Crystal & Theory & Remark & Result \\
\hline
ErSb/AlN(0001) stack & r2SCAN with HSE06 band edges & this method failed its lab check; 4f levels left out & n-type Schottky barrier height 2.45 eV; p-type Schottky barrier height 3.16 eV \\
TiSi$_2$/CdSe(10-10) stack & r2SCAN with HSE06 band edges & this method failed a lab check: a barrier's change between two contacts on one III–V crystal; this method failed a lab check: a barrier's change between two nitrides or other such compounds on Si or Ge & n-type Schottky barrier height -0.08 eV; p-type Schottky barrier height 1.49 eV \\
PtGa$_2$/CdSe(000-1) stack & r2SCAN with HSE06 band edges & this method failed a lab check: a barrier's change between two contacts on one III–V crystal; this method failed a lab check: a barrier's change between two nitrides or other such compounds on Si or Ge & n-type Schottky barrier height -0.11 eV; p-type Schottky barrier height 1.52 eV \\
hexagonal TaS$_2$(0001)/hexagonal MoTe$_2$(0001) interface & r2SCAN+rVV10 with HSE06 band edges & this method failed a lab check: a barrier's change between two metals on one substrate & n-type Schottky barrier height 0.937 eV; p-type Schottky barrier height 0.272 eV \\
cubic TiN(100)/cubic LaN(100) interface & r2SCAN+rVV10 with HSE06 band edges & this method failed a lab check: a barrier's change between two metals on one substrate & n-type Schottky barrier height -0.608 eV; p-type Schottky barrier height 1.25 eV \\
rhombohedral Bi$_4$Se$_3$(0001)/rhombohedral Y$_6$WO$_{12}$(10-11) interface & r2SCAN+rVV10 with HSE06 band edges & this method failed a lab check: a barrier's change between two metals on one substrate & n-type Schottky barrier height 1.02 eV; p-type Schottky barrier height 3.39 eV \\
orthorhombic PtGe(101)/orthorhombic Sn$_2$S$_3$(101) interface & r2SCAN+rVV10 with HSE06 band edges & this method failed a lab check: a barrier's change between two metals on one substrate & n-type Schottky barrier height 0.445 eV; p-type Schottky barrier height 0.779 eV \\
hexagonal Ti$_2$GaN(0001)/hexagonal CaIn$_2$P$_2$(0001) interface & r2SCAN+rVV10 with HSE06 band edges & this method failed a lab check: a barrier's change between two metals on one substrate & n-type Schottky barrier height 1.20 eV; p-type Schottky barrier height -0.06 eV \\
Fe5Si3 on Si(110) & r2SCAN with HSE06 band edges & - & n-type Schottky barrier height 0.437 eV; p-type Schottky barrier height 0.682 eV \\
a-Sr$_{0.9}$Zr$_{0.1}$O$_{1.1}$ on top of 4H-SiC & r2SCAN with hybrid band edges & a learned potential made the glass; this method failed a lab check: barrier for electrons & CBO (insulator relative to the semiconductor) -0.527 eV \\
Cmcm ZrSi2(001) on P42/mnm SnO2(101) & r2SCAN+rVV10 with HSE06 band edges & this method failed a lab check: a barrier's change between two metals on one substrate & n-type Schottky barrier height 0.03 eV; p-type Schottky barrier height 2.83 eV \\
Gd$_5$Si$_3$/GaN(0001) stack & r2SCAN with HSE06 band edges & this method failed its lab check; 4f levels left out & n-type Schottky barrier height -0.28 eV; p-type Schottky barrier height 3.43 eV \\